Simulation summary

At the PET-OMAD-S (machine-learned potential) level, GaAl4As5 [#119] shows a lowest zone-center optical phonon frequency (negative if imaginary) of 62.54 cm-1, an average linear CTE at room temperature of 3.318 10⁻⁶/K, a Grüneisen constant γ at room temperature of 0.408, a constant-pressure heat capacity at room temperature of 224.1 J/(mol K) and an entropy (298.15 K) of 301.4 J/(mol K). At the r2SCAN+rVV10 level, Cs2PdAs2 [#63] shows an isochoric molar heat capacity at 50 K of 72.0 J/(mol K), an isochoric molar heat capacity at 100 K of 101.0 J/(mol K), an isochoric molar heat capacity at 200 K of 117.0 J/(mol K), an isochoric molar heat capacity at 298 K of 121.0 J/(mol K), an isochoric molar heat capacity at 600 K of 124.0 J/(mol K) and an isochoric molar heat capacity at 1000 K of 124.5 J/(mol K). At the PBEsol+DMFT level, VPd6Cu2 [#12] shows a Sommerfeld coefficient of 30.474 mJ/(mol K²). According to DFT-r2SCAN, Ca2AlSi3 [#44] has an energy above the convex hull of 39 meV per atom, a cohesive energy (E_coh) of 4.05 eV atom⁻¹, a D(EF) of 0.29 per eV per atom, a γ_band of 4.14 mJ/(mol K²) and a mass density of 2.52 g cm⁻³. According to r2SCAN+rVV10, harmonic, at constant volume, AgScS2 [R3m] (element: Ag) has a constant-volume heat capacity at 298 K (r2SCAN, harmonic approximation) of 91.2 J/(mol K). According to DFT-r2SCAN, Rh2AuIn [#123] has an energy above the convex hull of 82 meV per atom, a cohesive energy (E_coh) of 4.36 eV atom⁻¹, a D(EF) of 0.66 per eV per atom, a γ_band of 6.24 mJ/(mol K²), a mass density of 13.41 g cm⁻³ and an energy of formation including the spin-orbit interaction of -0.196 eV atom⁻¹. According to DFT-r2SCAN, Ir3Cu [#12] has an energy above the convex hull of 55 meV per atom, a cohesive energy (E_coh) of 6.26 eV atom⁻¹, a D(EF) of 0.69 per eV per atom, a γ_band of 6.48 mJ/(mol K²), a mass density of 19.45 g cm⁻³ and an energy of formation including the spin-orbit interaction of 0.050 eV atom⁻¹. According to PBEsol+DMFT, Ba2PdNiSb2 [#187] (ε_biax = -1.2% in the (0001) plane) has a Sommerfeld coefficient of 29.964 mJ/(mol K²). At the DFT-r2SCAN level, Mg3InGa7 [#63] shows an energy above the convex hull of 103 meV per atom, a cohesive energy (E_coh) of 2.52 eV atom⁻¹, a D(EF) of 0.29 per eV per atom, a γ_band of 7.4 mJ/(mol K²) and a mass density of 5.10 g cm⁻³. According to PBEsol+DMFT, a thin (001)-oriented layer of Pd2Ni (film thickness ~12 Å, {110}-oriented with respect to the parent cubic axes, Rh in place of the outermost Pd) has a Sommerfeld coefficient of 31.68 mJ/(mol K²). According to DFT-r2SCAN, eta2-CuAl has a vibrational contribution to the entropy at 50 K of 3.0 J/(mol K), a vibrational contribution to the entropy at 100 K of 14.4 J/(mol K), a vibrational contribution to the entropy at 200 K of 37.8 J/(mol K), a vibrational contribution to the entropy at 298 K of 55.0 J/(mol K), a vibrational contribution to the entropy at 600 K of 88.2 J/(mol K) and a vibrational contribution to the entropy at 1000 K of 113.2 J/(mol K). According to PBEsol+DMFT, nickel monoboride (110) (NiB) [#141] (t_film = 4.1 Å) has a Sommerfeld coefficient of 1.948 mJ/(mol K²). According to DFT-r2SCAN, RbCd3(CO3)4 [#155] has an energy above the convex hull of 65 meV per atom, a cohesive energy (E_coh) of 4.89 eV atom⁻¹, a D(EF) of 0.30 per eV per atom, a γ_band of 14.2 mJ/(mol K²) and a mass density of 4.22 g cm⁻³. At the PBEsol+DMFT level, FeNiP [P-62m] (+5.4% shear strain between [11-20] and [0001]) shows a Sommerfeld coefficient of 33.66 mJ/(mol K²). According to DFT-r2SCAN, NiGa5 [#140] has a vibrational contribution to the entropy at 50 K of 27.6 J/(mol K), a vibrational contribution to the entropy at 100 K of 84.0 J/(mol K), a vibrational contribution to the entropy at 200 K of 170.4 J/(mol K), a vibrational contribution to the entropy at 298 K of 226.2 J/(mol K), a vibrational contribution to the entropy at 600 K of 328.8 J/(mol K) and a vibrational contribution to the entropy at 1000 K of 404.4 J/(mol K). At the DFT-r2SCAN level, In3AlP4 [#215] shows an isochoric molar heat capacity at 50 K of 48.8 J/(mol K), an isochoric molar heat capacity at 100 K of 96.0 J/(mol K), an isochoric molar heat capacity at 200 K of 154.4 J/(mol K), an isochoric molar heat capacity at 298 K of 176.0 J/(mol K), an isochoric molar heat capacity at 600 K of 193.6 J/(mol K) and an isochoric molar heat capacity at 1000 K of 197.6 J/(mol K). At the PBEsol+DMFT level, Nb2V3Mo2 [R-3m] shows a Sommerfeld coefficient of 27.153 mJ/(mol K²). According to DFT-r2SCAN, ScTiS [P4/nmm] has an energy above the convex hull of 57 meV per atom, a cohesive energy (E_coh) of 5.25 eV atom⁻¹, a D(EF) of 0.22 per eV per atom, a γ_band of 1.53 mJ/(mol K²) and a mass density of 3.80 g cm⁻³. At the DFT-r2SCAN level, Sr2LaRuO6 [#14] shows an isochoric molar heat capacity at 50 K of 45 J/(mol K), an isochoric molar heat capacity at 100 K of 104 J/(mol K), an isochoric molar heat capacity at 200 K of 175 J/(mol K), an isochoric molar heat capacity at 298 K of 207 J/(mol K), an isochoric molar heat capacity at 600 K of 237 J/(mol K) and an isochoric molar heat capacity at 1000 K of 245 J/(mol K). At the DFT-r2SCAN level, HfCuGa [P63/mmc] shows an energy above the convex hull of 44 meV per atom, a cohesive energy (E_coh) of 4.79 eV atom⁻¹, a D(EF) of 0.62 per eV per atom, a γ_band of 4.38 mJ/(mol K²), a mass density of 10.8 g cm⁻³ and an energy of formation including the spin-orbit interaction of -0.422 eV atom⁻¹. According to r2SCAN+U, NiRhAsO6 [#163] has a vibrational contribution to the entropy at 50 K of 5.4 J/(mol K), a vibrational contribution to the entropy at 100 K of 27.0 J/(mol K), a vibrational contribution to the entropy at 200 K of 86.4 J/(mol K), a vibrational contribution to the entropy at 298 K of 142.2 J/(mol K), a vibrational contribution to the entropy at 600 K of 272.7 J/(mol K) and a vibrational contribution to the entropy at 1000 K of 380.7 J/(mol K). According to PBEsol, harmonic, Pt3AuB [#189] (element: Pt) has a PBEsol first phonon gap edge ratio (upper/lower, 1 if gapless) of 2, an E_ZPE from PBEsol phonons of 34.3 meV per atom, a phonon entropy at 298 K calculated with the PBEsol functional of 187.0 J/(mol K), a normalized first moment of the Pt partial phonon DOS (PBEsol) of 115 cm-1, a mean force constant of Pt (PBEsol) of 190 N/m and a Pt RMS thermal displacement per Cartesian direction at 0 K from PBEsol of 0.03084 Å. According to r2SCAN+rVV10, harmonic, at constant volume, ilmenite-type lithium metaarsenate (LiAsO3) (element: Li) has a constant-volume heat capacity at 298 K (r2SCAN, harmonic approximation) of 84.5 J/(mol K). At the DFT-r2SCAN level, Ti3WC4 [#166] shows an energy above the convex hull of 57 meV per atom, a cohesive energy (E_coh) of 7.31 eV atom⁻¹, a D(EF) of 0.23 per eV per atom, a γ_band of 4.24 mJ/(mol K²), a mass density of 7.67 g cm⁻³ and an energy of formation including the spin-orbit interaction of -0.741 eV atom⁻¹.